CaSn₂Sb₂ (R3̄m, no. 166)
functional: r2SCAN+rVV10
ΔHf: -0.46 eV/atom

MgSn2O3 (Pnma)
functional: HSE06 + spin-orbit coupling
Seebeck coefficient at zero doping and 900 K with 1/τ(E) ∝ DOS(E): -319 μV K⁻¹

Sc₂SnSe₄ (C2/m, no. 12)
functional: r2SCAN+rVV10 shifted to the HSE06 gap
long-wavelength limit of the optical refractive index n∞: 3.10
optical permittivity ε_opt: 9.62
refractive index n (λ = 589 nm): 3.72
long-wavelength birefringence: 0.190
birefringence Δn at 589 nm: 0.314
direct absorption edge (α = 1 μm⁻¹): 1.41 eV

La₅Au₃ (P6₃/mcm, no. 193)
functional: r²SCAN
calculated energy band gap: 0.00 eV

Li₂PdO₂ (Immm, no. 71), p-type transport
functional: HSE06 + spin-orbit coupling
peak thermoelectric power factor per relaxation time at 300 K: 31 ×10¹⁰ W/(m K² s)
peak thermoelectric power factor per relaxation time at 600 K: 57 ×10¹⁰ W/(m K² s)
peak thermoelectric power factor per relaxation time at 900 K: 73 ×10¹⁰ W/(m K² s)

RuPSe (P21/c)
functional: r²SCAN
rms vibrational amplitude of ruthenium along a single axis at T = 0 K: 0.029 Å
rms vibrational amplitude of phosphorus along a single axis at T = 0 K: 0.043 Å
rms vibrational amplitude of selenium along a single axis at T = 0 K: 0.033 Å

sapphire (alumina), Fe incorporated on the Al sublattice (Fe_Al)
functional: PBE0
(+/2+) CTL above the VBM: 0.94 eV
(0/+) CTL above the VBM: 1.49 eV
acceptor ionization energy (-/0): 4.63 eV
(2-/-) CTL above the VBM: 7.93 eV

ScGaN₂ (Cm, no. 8), -2% [010] uniaxial strain
functional: HSE
lowest zone-center optical phonon frequency (negative if imaginary): 135.8 1/cm

La₂InSbO₇ (Imma, no. 74)
functional: r²SCAN
mean energy of the longitudinal polar phonons: 60 meV

AgCuHgSiSe4 (I-4), (001) surface, ending in Ag (out of AgCu) over 2 Se, from the bulk band edges
functional: HSE
surface IP: 5.29 eV

Tl2Cd2TeO6 (C2/m)
functional: r²SCAN
C11: 161 GPa
C12: 80.3 GPa
C13: 35.8 GPa
C22: 149 GPa
C23: 36.3 GPa
C33: 105 GPa

KAgCeBr6 (P-31c)
functional: r2SCAN+rVV10
distance to the convex hull: 32 meV/atom
cohesive energy (E_coh): 3.43 eV/atom
ρ: 4.08 g cm⁻³

Ca₂Pt₂In₃Ge (Cm, no. 8)
functional: r²SCAN
remark: metallic, and in good metals electrons carry most of the heat
Pugh's ductility index (B/G): 2.01
longitudinal speed of sound: 3.91 km/s
transverse sound velocity: 2.14 km/s
Debye velocity: 2.38 km/s
θ_Debye: 255 K
minimum lattice contribution to the thermal conductivity: 0.59 W/mK

CrB-type niobium monoboride
functional: LAK
ΔHf: -0.85 eV/atom

Mn₂FeTaO₆ (R3, no. 146)
functional: r2SCAN+rVV10
maximum local spin moment: 4.278 Bohr magnetons

Na2Li2HfO4 (C2/m)
functional: GGA-PBEsol
G_VRH: 45.07 GPa
E_Hill: 112.0 GPa
VRH Poisson's ratio: 0.242
longitudinal acoustic velocity (polycrystalline average): 5.316 km/s
vt (polycrystal): 3.101 km/s